Compound & Symmetry & Functional & Result \\
\hline
Cs$_2$MnF$_4$ & #139 & r²SCAN+U & rms displacement at 298 K (Cs, c) 0.124 Å; rms displacement at 298 K (Cs, perpendicular to c) 0.126 Å; rms displacement at 298 K (Mn, c) 0.107 Å; rms displacement at 298 K (Mn, perpendicular to c) 0.096 Å; rms displacement at 298 K (F, c) 0.131 Å; rms displacement at 298 K (F, perpendicular to c) 0.133 Å \\
Ba3Sc2Bi4 & C2/m & r²SCAN+rVV10 & rms displacement at 298 K (Ba, a) 0.126 Å; rms displacement at 298 K (Ba, b) 0.124 Å; rms displacement at 298 K (Ba, c) 0.131 Å; rms displacement at 298 K (Sc, a) 0.114 Å; rms displacement at 298 K (Sc, b) 0.115 Å; rms displacement at 298 K (Sc, c) 0.127 Å \\
Ba2ZnS3 & Pnma & r²SCAN+rVV10 & rms displacement at 298 K (Ba, a) 0.103 Å; rms displacement at 298 K (Ba, b) 0.092 Å; rms displacement at 298 K (Ba, c) 0.098 Å; rms displacement at 298 K (Zn, a) 0.099 Å; rms displacement at 298 K (Zn, b) 0.110 Å; rms displacement at 298 K (Zn, c) 0.098 Å \\
Ca$_2$V$_2$O$_7$ & #2 & DFT-r2SCAN & rms displacement at 298 K (Ca, a) 0.094 Å; rms displacement at 298 K (Ca, b) 0.104 Å; rms displacement at 298 K (Ca, c) 0.096 Å; rms displacement at 298 K (V, a) 0.074 Å; rms displacement at 298 K (V, b) 0.079 Å; rms displacement at 298 K (V, c) 0.074 Å \\